Computed values

When CoNiMo2O8 (C2/m) is calculated with PBE+U, the unit cell volume (48 atoms) is 612.5 Å³.